monoclinic WO₃ in No. 14
functional: revTPSS
cell volume V: 451.8 Å³
number of formula units Z: 8
volume per atom: 14.12 Å³

Rh2MnPb in Fm-3m
functional: r²SCAN
cell volume V: 257.0 Å³
number of atoms in the cell: 16

KAg₂NbS₄ in No. 121
functional: PET-OMAD-S (machine-learned potential)
remark: doubtful: it relaxed to a cell whose proportions differ from the given one's by over 8%
cell volume V: 382.4 Å³
number of atoms in the cell: 16

Ag₆InAu in No. 123
functional: GGA-PBEsol
cell volume V (Z = 1): 137.6 Å³
volume per atom: 17.20 Å³

Y4PSe2O in P2/m
functional: TPSS
cell volume V (8 atoms): 168.7 Å³

FeNi₅ in No. 189
functional: HISS
cell volume V (Z = 1): 68.02 Å³
volume per atom: 11.34 Å³

1T-HfS2 in P-3m1
functional: PET-OMat-S+D3(BJ) (machine-learned potential)
cell volume V (Z = 1): 64.49 Å³
volume per atom: 21.50 Å³

LaFeF6 in Fm-3m
functional: r²SCAN
cell volume V (Z = 4): 621.6 Å³
volume per atom: 19.43 Å³

Cd₂C in No. 225
functional: r²SCAN
cell volume V (12 atoms): 199.7 Å³
volume per atom: 16.64 Å³

TaW₂Mo in No. 216
functional: PET-OMAD-S (machine-learned potential)
cell volume V (Z = 4): 255.8 Å³
volume per atom: 15.99 Å³

WMo₂Ru₂ in No. 107
functional: GGA-PBEsol
cell volume V (Z = 2): 148.9 Å³

Y₂HgTl in No. 225
functional: r²SCAN
cell volume V: 419.0 Å³
number of formula units Z: 4

RbTlNpTe₃ in No. 11
functional: r2SCAN+rVV10
cell volume V: 448.8 Å³
number of formula units Z: 2

LaPd₂GeSb in No. 129
functional: r2SCAN+rVV10
cell volume V (Z = 2): 208.3 Å³

CaYZn in No. 107
functional: r2SCAN+SOC
cell volume V: 169.3 Å³
number of atoms in the cell: 6

MgSnGe2O6 in R3
functional: vdW-DF3-opt2
cell volume V (hexagonal axes, Z = 3): 397.3 Å³
volume per atom: 13.24 Å³

Bi₄S₃Te₃ in No. 10
functional: PBE+D3(BJ)
cell volume V: 296.4 Å³
number of formula units Z: 1

La₂Pd₃Si₃ in No. 59
functional: r²SCAN
cell volume V: 316.8 Å³
number of formula units Z: 2

Al₂GaNb₃N₈ in No. 6
functional: rev-vdW-DF2
cell volume V: 193.3 Å³
number of formula units Z: 1

Sc₄Ru₃Co in No. 139
functional: SevenNet-0 (machine-learned potential)
cell volume V (16 atoms): 261.3 Å³

Al₃GaO₆ in No. 148
functional: GGA-PBE
cell volume V (hexagonal axes): 288.0 Å³
number of atoms in the cell: 30
volume per atom: 9.600 Å³

La₂PtGa in No. 11
functional: MACE-MPA-0 (machine-learned potential)
cell volume V (Z = 2): 212.4 Å³

Pd₂BiSn in No. 187
functional: GGA-PBEsol
cell volume V: 83.55 Å³
number of formula units Z: 1

Rb₂LiIrBr₆ in No. 164
functional: HSEsol
cell volume V: 296.5 Å³
number of formula units Z: 1
volume per atom: 29.65 Å³

Pt₇Sb in No. 225
functional: GGA-PBEsol
cell volume V (32 atoms): 501.0 Å³

AuNCO in No. 148
functional: r2SCAN+D3(BJ)
cell volume V (hexagonal axes, Z = 18): 1247 Å³

Fe₂SiGe in No. 123
functional: r²SCAN
cell volume V: 43.63 Å³
number of atoms in the cell: 4

Ca₄Y₂Se₇ in No. 2
functional: r²SCAN
cell volume V (13 atoms): 357.0 Å³

AlBN₂ in No. 187
functional: PBEsol+D3(BJ)
cell volume V (Z = 1): 46.64 Å³
volume per atom: 11.66 Å³

CoTeSe in No. 14
functional: r²SCAN
cell volume V: 238.2 Å³
number of formula units Z: 4
volume per atom: 19.85 Å³

CaPtAgGe2 in I-4m2
functional: SevenNet-0 (machine-learned potential)
cell volume V: 201.9 Å³
number of atoms in the cell: 10
volume per atom: 20.19 Å³

HfPd6Au5 in Cmmm
functional: r²SCAN
cell volume V (Z = 2): 390.7 Å³